Simulation summary

La5Ge3As (P63/mcm) by GGA-PBE -> unit cell volume 533.9 Å³, number of formula units Z 2, volume per atom 29.66 Å³
terbium manganese oxide (TbMnO₃) (#62) by BLYP -> conventional cell volume 241.2 Å³, number of atoms in the cell 20, volume per atom 12.06 Å³
As1 Br6 Li2 Rb1 (#148) by PET-OMat-S (machine-learned potential) -> conventional cell volume (hexagonal axes) 1009 Å³, number of formula units Z 3
magnesium indium gallium oxide (MgInGaO₄) (#74) by MACE-MPA-0 (machine-learned potential) -> conventional cell volume 335.1 Å³, number of formula units Z 4, volume per atom 11.97 Å³
intermetallic Fe₄NiAl₅ (#123) by GGA-PBEsol -> conventional cell volume 115.3 Å³, number of formula units Z 1
intermetallic Au₅Pt₃ (#123) by r²SCAN -> conventional cell volume (Z = 1) 132.8 Å³, volume per atom 16.60 Å³
C1 Se1 Y2 (#194) by r²SCAN -> unit cell volume (Z = 2) 162.7 Å³
rocksalt CeN by HSEsol -> unit-cell volume (8 atoms) 135.0 Å³, volume per atom 16.87 Å³
intermetallic MoRh₃Zn₂ (#123) by r2SCAN+rVV10 -> conventional cell volume (6 atoms) 81.44 Å³
Nb5As (Cmmm) by PET-OMat-S (machine-learned potential) -> unit cell volume 213.0 Å³, number of atoms in the cell 12
As1 S4 Tl3 (#62) by PBE+D3 (remark: D3 may have made this false) -> volume of the conventional unit cell 941.1 Å³, number of atoms in the cell 32
Cu8 Ge3 S12 Si1 (#1) by SevenNet-l3i5+D3(BJ) (machine-learned potential) -> unit cell volume 432.9 Å³, number of atoms in the cell 24
intermetallic BiAuNiSn (#156) by r²SCAN -> cell volume 84.25 Å³, number of atoms in the cell 4, volume per atom 21.06 Å³
As4 Be1 Si2 Sr1 (#82) by r²SCAN -> unit cell volume 365.4 Å³, number of atoms in the cell 16
intermetallic Li₃Pd₄ (#148) by r2SCAN+rVV10 -> unit-cell volume (hexagonal axes, Z = 6) 554.4 Å³
holmium mercury oxide (Ho₂HgO₄) (#12) by r²SCAN -> cell volume V 406.6 Å³, number of atoms in the cell 28